At the r²SCAN+rVV10 level, NaZn<sub>2</sub>Bi<sub>2</sub> in P-3m1 shows an E<sub>f</sub> of -0.11 eV atom⁻¹.
At the HSE06 level, a (001) slab of cesium tetrabromozincate in Pnma (Cs termination above 2 Br, from the bulk band edges) shows a valence band maximum below the vacuum level of 6.64 eV.
At the r2SCAN level, La6RhIr2Pt in R3 shows a principal component of the electric field gradient at the rhodium site of -4.12 ×10²¹ V/m² and an EFG asymmetry parameter η at the Rh site of 0.00.
At the r2SCAN level, LaY2ZrO in P4/mmm shows an Im ε<sub>inter</sub> at ħω = 0.5 eV of 79, an Im ε<sub>inter</sub> at ħω = 0.75 eV of 42, an Im ε<sub>inter</sub> at ħω = 1 eV of 37, an Im ε<sub>inter</sub> at ħω = 1.25 eV of 27, an Im ε<sub>inter</sub> at ħω = 1.5 eV of 27 and an Im ε<sub>inter</sub> at ħω = 2 eV of 17.
According to r²SCAN with HSE06 band edges, PtF4 in Fdd2 (remark: only lower bounds) has a Fermi-level limit for hole doping measured upward from the top of the valence band of -1.42 eV.
According to r2SCAN, Ta5Mo4Zn in P4/mmm has a DOS at the Fermi level of 0.61 per eV per atom.
According to HSE06, Na<sub>2</sub>TlNpS<sub>4</sub> in P2/m (remark: HSE06 closes the semilocal gap, though in our runs on magnetic salts it nearly always widened so narrow a gap, so its electrons may have settled in another state) has a calculated bandgap of 0.00 eV.
According to r2SCAN, LaIrPdGe2 in P4/nmm has an Im ε<sub>inter</sub> at ħω = 0.5 eV of 56, an Im ε<sub>inter</sub> at ħω = 0.75 eV of 55, an Im ε<sub>inter</sub> at ħω = 1 eV of 45, an Im ε<sub>inter</sub> at ħω = 1.25 eV of 30, an Im ε<sub>inter</sub> at ħω = 1.5 eV of 18 and an Im ε<sub>inter</sub> at ħω = 2 eV of 9.5.
In experiments on NdIr2 (Fd-3m), a = 7.605 Å (C15 Cu2Mg type). According to revPBE+D3, NdIr2 in Fd-3m has an a-axis length of 7.591 Å.
At the r²SCAN with spin–orbit coupling level, Ti<sub>2</sub>VAu in P4/mmm shows an orbital magnetic moment of vanadium with spins along c of -0.019 Bohr magnetons, an orbital moment μ<sub>L</sub> of Ti for spins parallel to the a axis of 0.002 Bohr magnetons and an orbital moment μ<sub>L</sub> of V for spins parallel to the a axis of -0.020 Bohr magnetons.
According to r²SCAN+rVV10, NaSn<sub>2</sub>Cl<sub>5</sub> in Pnnm has a bulk modulus K of 18 GPa.
At the r²SCAN+rVV10 with HSE06 band edges level, Pm-3m TmAu(111) on Fm-3m RbH(100) (remark: this method failed a lab check: a barrier's change between two metals on one substrate; 4f levels left out) shows a Schottky barrier to the conduction band of 0.35 eV and a Schottky barrier to the valence band of 3.56 eV.